Computed values

Task: estimate the r²SCAN result for MgTi₄Rh₅ in No. 123.
Answer: perceptual lightness L* 72, a* 1, b* coordinate in CIELAB colour space -4 and chroma C* 4

Task: estimate the r2SCAN+rVV10 result for Nb₃Pt (100) [Pm3̄n] on a B₆O (011̄2) [R3̄m] substrate.
Answer: shortest interfacial contact distance 2.12 Å and interface dipole Δ -0.0652 eV

Q: What does r2SCAN+rVV10 give for amorphous Hf59Al41 oxynitride with 49% N (remark: a learned potential made the glass)?
A: The amorphous limit of thermal conductivity (Cahill–Pohl) at 300 K is 1.1 W/(m·K), the Cahill-Pohl lower limit to the thermal conductivity at high T is 1.2 W/(m·K), the longitudinal acoustic velocity is 5.66 km/s and the shear wave velocity is 3.01 km/s.

Q: What does r2SCAN+U give for Ba₃SrY₈Cu₄O₂₀ in No. 6?
A: The ΔHf is -3.06 eV per atom.

Task: estimate the r²SCAN result for CaLa6In5 in Immm.
Answer: average QTAIM charge of Ca 1.13 e, average QTAIM charge of La 1.08 e and average QTAIM charge of In -1.52 e

Task: estimate the r2SCAN with HSE06 band edges result for a fluorine substitutional on oxygen in LaSb₅O₁₂ in No. 166 (site multiplicity 18, Wyckoff letter h, frac. coords 0.12 0.88 0.13).
Answer: ε(-/+) − Ev 3.55 eV and Ec − ε(-/+) 1.15 eV

Task: estimate the r2SCAN+rVV10 shifted to the HSE06 gap result for C₃₀H₃₄ in No. 2.
Answer: calculated energy difference ΔE (absorption onset minus band gap) 0.03 eV, photon energy hν at the 10 per micron onset of direct absorption 2.28 eV, absorption coefficient at 589 nm from direct transitions 0.00 per μm and maximum theoretical PV efficiency for a 0.5-micrometer-thick absorber (direct absorption only) 10.1 %

Q: What does r2SCAN+U give for spinel CoMn₂O₄?
A: The energy above the convex hull is 0.0 meV atom⁻¹ and the mass per unit volume is 5.07 g/cm^3.